Formula & Symmetry & System & Functional & Remark & Result & lab value \\
\hline
Au(111) [Fm$\bar{3}$m]/Sr$_{4}$As$_{2}$O(001) [I4/mmm] interface & - & - & r2SCAN+rVV10 & - & shortest interatomic distance across the interface 2.58 Å; interface dipole 2.53 eV & - \\
Sr6NiZn & Amm2 & - & r2SCAN & - & ρλ along the worst axis 37.9 ×10⁻¹⁶ Ω m² & - \\
CaCO$_{3}$(10$\bar{1}$4) [R$\bar{3}$c]/KNdS$_{2}$(10$\bar{1}$1) [R$\bar{3}$m] junction & - & - & r2SCAN+rVV10 with HSE06 band edges & 4f levels left out & valence band offset (film relative to the substrate) -2.35 eV; conduction band offset (film relative to the substrate) 1.71 eV & - \\
TlAg2CaF8 & P2/m & - & HSE06 & - & calculated band gap 0.22 eV & - \\
Sc$_{2}$S$_{3}$ & Fddd, orthorhombic & S$_{\mathrm{i}}$ defect, growth conditions giving the lowest defect formation energy & r2SCAN with HSE06 band edges & further charges may be stable & charge-state 0 formation energy (E$_{F}$ at the VB maximum) 1.45 eV & - \\
amorphous Si$_{0.75}$Ba$_{0.15}$Al$_{0.1}$O$_{1.4}$N$_{0.267}$ & - & - & r2SCAN+rVV10 & a learned potential made the glass; the cells have voids & electronic dielectric constant ε$_{el}$ 2.63; static dielectric constant 6.90 & - \\
cubic In$_{2}$O$_{3}$ & - & H$_{\mathrm{i}}$-F$_{\mathrm{O}}$ pair & r2SCAN & - & binding energy (positive means attraction) for F$_{\mathrm{O}}^{+}$ + H$_{\mathrm{i}}^{+}$ -> (F$_{\mathrm{O}}$-H$_{\mathrm{i}}$)$^{2+}$ -0.31 eV & - \\
HfAl$_{4}$C$_{4}$ & P$\bar{3}$m1, trigonal & - & r2SCAN & metallic, and in good metals electrons carry most of the heat & κ$_{e}$ (Wiedemann–Franz, 300 K) 6.7 W m-1 K-1; Pugh's ductility index (B/G) 1.39; longitudinal elastic wave velocity (v$_{l}$) 8.34 km/s; transverse wave speed c$_{T}$ 5.05 km/s; average acoustic velocity 5.58 km/s; Debye temperature T$_{D}$ 733 K; glass limit of κ$_{lat}$ 2.0 W m-1 K-1 & - \\
Y$_{4}$PdSe$_{3}$ & Cmmm, orthorhombic & - & r2SCAN & - & intensity reflection coefficient at 450 nm 30 %; intensity reflection coefficient at 550 nm 30 %; intensity reflection coefficient at 633 nm 31 %; intensity reflection coefficient at 650 nm 30 % & - \\
MoPt$_{3}$ & P6$_{3}$/mmc, hexagonal & - & PBEsol & - & bulk modulus 297 GPa & - \\
BGO (Bi$_{4}$Ge$_{3}$O$_{12}$) & - & - & r2SCAN & - & formation energy per atom -1.60 eV/atom & - \\
YHg$_{2}$Al$_{2}$ & I4/mmm, tetragonal & - & HSE06 & - & density of states within about 0.2 eV of the Fermi energy 0.218 states/eV per atom; G$_{H}$ 45.66 GPa; VRH Young's modulus 116.1 GPa; elastic tensor component C$_{11}$ 136.4 GPa; elastic tensor component C$_{12}$ 59.48 GPa; elastic tensor component C$_{13}$ 50.34 GPa & - \\
ordered ScSe$_{0.5}$S$_{0.5}$ & R$\bar{3}$m, rhombohedral & - & r2SCAN & - & orbital-resolved DOS at E$_{F}$ for Sc 3d (eV⁻¹ per Sc atom) 0.84; orbital-resolved DOS at E$_{F}$ for Se 4p (eV⁻¹ per Se atom) 0.065; orbital-resolved DOS at E$_{F}$ for S 3p (eV⁻¹ per S atom) 0.033 & - \\
C & Fd$\bar{3}$m, cubic & based on the r2SCAN crystal structure & AFQMC, under hydrostatic pressure & in a supercell of 8 atoms, carried to the infinite crystal by the RPA & bulk modulus 453 GPa & bulk modulus 442 GPa (cubic, 298 K) \\
Ti$_{3}$MoAl & Cmcm, orthorhombic & - & r2SCAN & - & electron occupation of the 3d subshell per titanium atom 2.9; mean energy of the filled titanium 3d states measured from the Fermi level -1.33 eV; electron occupation of the 4d subshell per molybdenum atom 5.6; mean energy of the filled molybdenum 4d states measured from the Fermi level -1.68 eV; electron occupation of the 3p subshell per aluminum atom 2.6; mean energy of the filled aluminum 3p states measured from the Fermi level -2.50 eV & - \\
KTlSe3 & P21/c & - & r2SCAN & - & bulk modulus 17 GPa & - \\